Simulation summary

Within r2SCAN meta-GGA, a (101)-oriented surface of ErCrCoSi<sub>2</sub> in P4/nmm is found to have a surface energy γ of 1.83 J m⁻².
orthorhombic CsPbBr<sub>3</sub> (uniaxial strain ∥ [010]: -0.8%) was studied in rSCAN, where its median ħω of optical transitions equals 6.359 eV.
Within r2SCAN meta-GGA, LaAlO<sub>3</sub> in Cmcm (temp. 300 K) is found to have a phonon frequency below which 50% of the heat is carried for a grain size of 100 nm of 67 cm-1 and a phonon frequency below which 90% of the heat is carried for a grain size of 100 nm of 322 cm-1.
The neutral Zr vacancy in ZrTaNb<sub>2</sub> in P4/mmm (supercell of 32 atoms) was studied in HSE06 hybrid DFT, where its density of states within about 0.4 eV of the Fermi energy equals 1.076 states/eV per atom.
Within DD-r²SCANH with spin-orbit coupling, Ca<sub>2</sub>SnSe<sub>3</sub> in C2/m is found to have a DD-r²SCANH direct–fundamental gap difference E<sub>g</sub>,dir − E<sub>g</sub> of 0.00 eV.
Within r²SCAN+rVV10, Sc<sub>5</sub>Si<sub>2</sub>Sb<sub>2</sub> in Cmce is found to have a B<sub>0</sub> of 82 GPa.
Within HSE06 hybrid DFT, the Ag vacancy in Ag<sub>3</sub>SbSe<sub>4</sub> in Pmn2<sub>1</sub> (4b (0.2, 0.28, 0.37)) is found to have an E(0/−) - E<sub>VBM</sub> of 0.05 eV and an E<sub>CBM</sub> - E(0/−) of 0.83 eV.
Ba<sub>2</sub>NiNpS<sub>5</sub> in Cmc2<sub>1</sub> was studied in r²SCAN+rVV10, where its E<sub>hull</sub> equals 27 meV atom⁻¹, its E<sub>coh</sub> equals 5.13 eV per atom, its mass per unit volume equals 5.28 g cm⁻³ and its formation energy with SOC equals -1.828 eV per atom.
Within r2SCAN meta-GGA, WMo4Cr in P4/mmm is found to have a W 5d partial density of states at the Fermi level per eV per W atom of 0.35, a Mo 4d partial density of states at the Fermi level per eV per Mo atom of 0.39 and a Cr 3d partial density of states at the Fermi level per eV per Cr atom of 0.56.
A single iron impurity atom in CeZn<sub>3</sub> in Pnma was studied in r2SCAN meta-GGA (remark: it replaces Zn), where its solution enthalpy at the solid solubility limit equals 0.82 eV, its volume change ΔV equals -2.7 Å³ per solute atom and its magnetic moment m of the solute equals 2.9 μ_B.
A S dopant on an As site in Na<sub>3</sub>As in P6<sub>3</sub>/mmc (under the most favorable growth conditions for the defect) was studied in r²SCAN with HSE06 band edges (remark: further charges may be stable), where its ΔH<sub>f</sub> (E<sub>F</sub> = E<sub>VBM</sub> + E<sub>g</sub>/2) equals -0.16 eV.
Within r2SCAN meta-GGA, Sc<sub>6</sub>In<sub>2</sub>N in Fm-3m is found to have a CIELAB lightness of 73, a CIELAB red-green coordinate a* of 9, a yellowness (b*) of -1 and a chroma in the CIE L*a*b* colour space of 9.
Li<sub>2</sub>BeSi in F-43m was studied in PET-OMat-S (machine-learned potential), where its lowest zone-center optical phonon frequency (negative if imaginary) equals 322.3 cm-1, its lattice thermal conductivity at room temperature, averaged over x, y and z equals 6.133 W/(m K) and its direction-averaged lattice contribution to the thermal conductivity at room temperature with every element isotopically pure equals 6.246 W/(m K).
In2NiPbO6 in R3 was studied in r²SCAN+U shifted to the HSE06 gap, where its calculated energy difference ΔE (absorption onset minus band gap) equals 0.74 eV, its threshold energy for direct absorption of 10 per micrometer equals 3.14 eV, its α at 589 nm (direct transitions only) equals 0.22 per μm and its photovoltaic efficiency limit of a 0.5 μm film from direct optical transitions equals 12.1 %.
NaLuS<sub>2</sub> in R-3m (temp. 600 K) was studied in r2SCAN meta-GGA, where its third-order anharmonic force in classically sampled thermal configurations as a percent of the harmonic force equals 27, its percentage contribution of four-phonon processes to the scattering of heat-carrying phonons equals 16 and its coherence contribution to lattice thermal conductivity in percent equals 6.
Within r2SCAN meta-GGA, Pd<sub>14</sub>SnSb in P4/mmm is found to have an EFG tensor eigenvalue V<sub>zz</sub> for Sn of -3.63 ×10²¹ V/m², a (V<sub>xx</sub> − V<sub>yy</sub>)/V<sub>zz</sub> at the Sn site of 0.00, an EFG tensor eigenvalue V<sub>zz</sub> for Sb of -4.72 ×10²¹ V/m², a (V<sub>xx</sub> − V<sub>yy</sub>)/V<sub>zz</sub> at the Sb site of 0.00, a magnitude of e²qQ/h at the Sb site of 62.0 MHz and a highest Sb NQR frequency of 18.6 MHz.